Calculations on PbBiTe₂ (R3̄m) with r²SCAN yield an energy width of the hyperbolic regime of 0.23 eV, a chroma of 2, a lightness L* of 90, an a* (redness/greenness) of -1, a b* color value (+ yellow, − blue) of -1 and a lowest plasma energy ħω_p over all polarisations of 5.24 eV.
With r²SCAN, we obtain for the 99Ru Mössbauer effect in Ca₂Ni₃RuGe₄ (P4̄m2) an isomeric shift of ruthenium referred to Ru metal of -0.36 mm/s, an electric quadrupole interaction parameter eQV_zz for ruthenium of 0.06 mm/s, a main component Vzz of the EFG tensor at Ru of 0.76 ×10²¹ V/m² and a (Vxx − Vyy)/Vzz at the Ru site of 0.00.
With r²SCAN, we obtain for Sc₆Ni₅Zn (Cmmm) a G-modulus of 47.0 GPa, an E-modulus of 123 GPa, a Poisson ratio of 0.31, a density of 5.43 g/cm^3, a hydrostatic bulk modulus of 110 GPa and a universal anisotropy of 0.02.
With r2SCAN+U, we obtain for Sr₂FeTaO₆ (Fm3̄m) a density of 6.69 g/cm^3.
Calculations on KTmTe₂ (R3̄m) with r2SCAN+rVV10 shifted to the HSE06 gap yield a refractive index n (λ → ∞) of 2.47, an ε_inf of 6.11, a real refractive index (589 nm) of 2.72, a long-wavelength Δn of 0.162, a birefringence at a wavelength of 589 nm of 0.272 and an absorption threshold for vertical transitions at α = 1 μm⁻¹ of 3.12 eV.
Calculations on HfZrTiNi₃PdAs₄ (Pm) with r²SCAN yield an average partial charge on hafnium by Bader partitioning of 1.72 e, an average partial charge on zirconium by Bader partitioning of 1.58 e, an average partial charge on titanium by Bader partitioning of 1.43 e, an average partial charge on nickel by Bader partitioning of -0.17 e, an average partial charge on palladium by Bader partitioning of -0.49 e and an average partial charge on arsenic by Bader partitioning of -0.93 e.
Calculations on W₄GaGeC₂ (P6̄m2) with r²SCAN yield a density of 14.08 g/cm^3, a mean nearest-neighbour (NN) spacing of 2.271 Å, a length of lattice vector a of 3.118 Å, a c-axis lattice parameter of 12.64 Å and an avg. NN distance at the W site (3 neighbors) of 2.126 Å.
With r²SCAN, we obtain for Y₂Zr₂N₃ (C2/m) a Δa/a (%) per 1% ΔV/V of 0.40, a percent change in lattice parameter b per 1% change in volume of 0.34 and a percentage change in lattice constant c for a volume change of 1% of 0.32.
With r²SCAN, we obtain for SrCuZnAl (R3m) a Drude plasma energy ħΩ_p of 5.23 eV, a Fermi velocity vF (rms) of 7.80 ×10⁵ m/s, a figure of merit ρ0λ of 15.1 ×10⁻¹⁶ Ω m², a lowest Drude plasma frequency of 3.20 eV, a max. plasma freq. of 5.99 eV and a ρλ along the most favorable axis of 12.0 ×10⁻¹⁶ Ω m².
With r²SCAN, we obtain for Ca₂MgAu₄Al₃ (P4̄m2) a maximum ρλ over the transport axes of 19.3 ×10⁻¹⁶ Ω m².
With r2SCAN+rVV10, we obtain for cobalt(II) fluoride (110) [P4₂/mnm] deposited on InGaO₃(101̄2) [P6₃/mmc] a W_sep of 1.65 J/m^2, a closest atomic contact across the interface of 1.98 Å and a dipole-induced potential shift at the interface of -0.322 eV.
Calculations on Cd2Mg2Se3Te (P3m1) with PET-MAD-S 1.6 (machine-learned potential) yield a C44 of 14.07 GPa, a ν (Hill average) of 0.342, a polycrystalline longitudinal sound velocity of 3.807 km/s, a polycrystalline transverse sound velocity of 1.865 km/s and a Debye temperature from elastic wave velocities of 202.6 K.
With r²SCAN, we obtain for Ta₂ZnGa₂Al₃ (P4̄m2) a Ta d partial DOS at the Fermi level of 0.699 per eV per Ta atom.
With r²SCAN, we obtain for LaSbO₄ (C2/c) (lattice parameters set to LaBiO₄ values) a lowest optical phonon frequency at Γ (imaginary shown as negative) of 49.39 cm⁻¹, an average high-frequency dielectric constant of 4.136 and an orientationally averaged refractive index in the long-wavelength limit of 2.034.
Calculations on the (10-1) surface of GdP5 (P21/m) (ending in P over GdP2) with r²SCAN yield a direction-averaged surface stress (tensile positive) of 1.0 N/m.
With r²SCAN, we obtain for TiPd₄Sn (C2/m) a formation energy per atom of -0.57 eV per atom.
Calculations on La₂ZnAl (Fm3̄m) with r²SCAN yield an absorptive part of the interband relative permittivity at 0.5 eV of 64, an absorptive part of the interband relative permittivity at 0.75 eV of 29, an absorptive part of the interband relative permittivity at 1 eV of 39, an absorptive part of the interband relative permittivity at 1.25 eV of 38, an absorptive part of the interband relative permittivity at 1.5 eV of 34 and an absorptive part of the interband relative permittivity at 2 eV of 24.
Calculations on LaVO₃ (Imma) with GW (G0W0 from r2SCAN) yield a quasiparticle weight at the valence band maximum of 0.63 and a quasiparticle residue at the bottom of the conduction band of 0.63.
With r2SCAN+U+rVV10, we obtain for Ni(UO₂)₂(AsO₄)₂·12H₂O (P1̄) an elastic constant C44 of 9.5 GPa, an elastic constant C55 of 9.0 GPa, an elastic constant C66 of 11.0 GPa, an elastic constant C14 of -2.9 GPa, an elastic constant C15 of -2.7 GPa and an elastic constant C16 of 5.1 GPa.
With r²SCAN, we obtain for Mg₅AgZn₄ (P4/mmm) a silver 4d occupation number per atom of 9.9, an occupied Ag 4d band centre relative to EF of -5.58 eV, a zinc 3d occupation number per atom of 10 and an occupied Zn 3d band centre relative to EF of -7.71 eV.
With HSE06+SOC, we obtain for p-type conduction in Ca₂Nb₂O₇ (Cmc2₁) a peak thermoelectric power factor per relaxation time at 300 K of 11 ×10¹⁰ W/(m K² s), a peak thermoelectric power factor per relaxation time at 600 K of 18 ×10¹⁰ W/(m K² s) and a peak thermoelectric power factor per relaxation time at 900 K of 23 ×10¹⁰ W/(m K² s).
With r²SCAN, we obtain for orthorhombic Y₂TiO₅ (Pnma) a net spin moment of 0.00 μB/atom.
With r2SCAN+rVV10 shifted to the HSE06 gap, we obtain for Si2SeS3 (Cm) an absorption threshold for vertical transitions at α = 1 μm⁻¹ of 4.18 eV, a calculated excess of the optical onset over the energy gap of 0.69 eV, an absorption threshold for vertical transitions at α = 10 μm⁻¹ of 4.88 eV, an α_dir(589 nm) of 0.00 per μm and a photovoltaic efficiency limit of a 0.5 μm film from direct optical transitions of 0.0 %.
Calculations on ScHf2Ir9 (P4/mmm) with r²SCAN yield a color coordinate L* of 79, a CIELAB a* (+ red, − green) of 1, a CIELAB b* of 9 and a CIELAB chroma C* of 9.